First-principles data

BePtSc [Cmcm] by r2SCAN meta-GGA -> total spin moment per formula unit 0.00 μB
Al2Fe5Si [Fmmm] by HSE06 hybrid DFT -> magnetic moment per formula unit 0.04 μB
Na2Cr3NbSe8 [P2/m] by r2SCAN meta-GGA -> magnetic moment 0.00 μB/formula unit
Sr2WO5 [Pnma] by r2SCAN meta-GGA -> total magnetic moment 0.00 μB/formula unit
Al2O5Sn [Pnnm] by r²SCAN+rVV10 -> net moment 0.00 μB/formula unit
CoCr8O16Zn3 [C222] by r2SCAN meta-GGA (remark: another spin order may be lower) -> net magnetic moment 3.00 μB per formula unit
Ba2Y2Sc6In4O3 [I4/mmm] by r2SCAN meta-GGA -> net moment per formula unit 0.00 μB
Fe4Re [I4/mmm] by r2SCAN meta-GGA -> total spin moment 9.79 μB/formula unit
CsKP2Pt [Cmcm] by r²SCANh -> magnetic moment 0.00 μB/formula unit
wurtzite BP [P63mc] by r2SCAN meta-GGA -> net moment per formula unit 0.00 μB
AgCo2Ir [P4/mmm] by DFT (PBE) (remark: another spin order may be lower) -> magnetic moment 4.75 μB per formula unit
AuP5Sb4 [P2/m] by r²SCAN+rVV10 -> total spin moment per formula unit 0.00 μB
Bi2O11Ti4 [C2/c] by r²SCANh -> total spin moment 0.00 μB per formula unit
FeNiS4 [P2_1/c] by r2SCAN meta-GGA -> magnetic moment 0.00 μB/formula unit
Co6NbSn3Zr2 [Immm] by r2SCAN meta-GGA (remark: another spin order may be lower) -> magnetic moment per formula unit 7.00 μB
monoclinic Ba2MgO7Si2 by HSE06 hybrid DFT -> magnetic moment per formula unit 0.00 μB